{"compound": "monoclinic Ag(O₂)F", "space_group": "#4", "method": "r2SCAN+rVV10", "unit-cell volume [Å³]": 107.4, "number of formula units Z": 2, "volume per atom [Å³]": 13.42}
{"compound": "orthorhombic EuBeH₄", "space_group": "#62", "method": "DFT (r2SCAN)", "unit cell volume (24 atoms) [Å³]": 234.2}